PBEsol predicts that CrVO4 in Pmn21 has a net magnetic moment of 3.0 μB/formula unit.

PBEsol predicts that Mn2GaB2 in Cmmm (remark: other calculations of this phase find no net moment) has a net moment per formula unit of 0.74 μB.

r2SCAN gives SrMnAsF in P4/nmm a net moment of 0.00 μB/formula unit.

r2SCAN+rVV10 predicts that K2HfBr6 in Fm-3m has a total magnetic moment of 0.00 μB/formula unit.

HSE06 gives Ag2HgSiSeS3 in Cm a M_tot of 0.00 μB per formula unit.

r2SCAN+rVV10 gives CsZr6GaSi9Te2 in P-4m2 a magnetic moment of 0.00 μB/formula unit.

r2SCAN+rVV10 predicts that Cd4MnTeSe4 in I-4 (remark: the magnetic order is undecided) has a total magnetic moment per formula unit of 5.0 μB.

HSE06 predicts that UCu2P2 in P-3m1 (remark: other calculations of this phase find no net moment) has a total magnetic moment per formula unit of 2.0 μB.

r2SCAN gives Na3Cu7S7 in R3m a M_tot per f.u. of 0.00 Bohr magnetons.

r2SCAN+rVV10 gives RbLi5Ca3B21F6 in P4/mmm a net magnetic moment of 0.00 μB/formula unit.

r2SCAN gives LuSiCN in R-3m a magnetic moment of 0.00 μB/formula unit.

r2SCAN+U gives Sr2CeMnO6 in P21/c a total magnetic moment of 0.00 μB per formula unit.

PBE gives UPtGa2 in Cmcm a magnetic moment of 0.00 μB/formula unit.

r2SCAN+rVV10 gives CoP2O6 in P-31m (remark: not the ground state) a total magnetic moment of 3.00 μB/formula unit.

r2SCAN predicts that SrCa2V2O8 in R-3 has a magnetic moment per formula unit of 0.00 μB.

HSE06 gives Eu3Fe5O12 garnet a total magnetic moment of 13.0 μB/formula unit.

r2SCAN+U predicts that Rb2NpI4Br2 in C2/m has a net moment of 0.00 μB/formula unit.

r2SCAN gives Nd6NpO12 in R-3 (remark: 4f moments left out; the magnetic order is undecided) a net moment of 1.00 μB/formula unit.

r2SCAN predicts that ThHf(CN2)N2 in Cmcm has a magnetic moment of 0.00 μB per formula unit.

HISS gives Zr2FeGaC in P4/mmm (remark: not the ground state) a magnetic moment per formula unit of 2.79 μB.

OFR2 gives MnCo2Zn in Fm-3m (remark: other calculations of this phase find no net moment) a magnetic moment of 3.37 μB per formula unit.

r2SCAN+rVV10 predicts that FeGaN2 in I-42d has a magnetic moment of 0.00 μB per formula unit.

r2SCAN gives Sr5Pb3F in I4/mcm a magnetic moment of 0.87 μB/formula unit.

PBE0 gives CuFeC2O6 in R-3 a total spin moment per formula unit of 5.0 μB.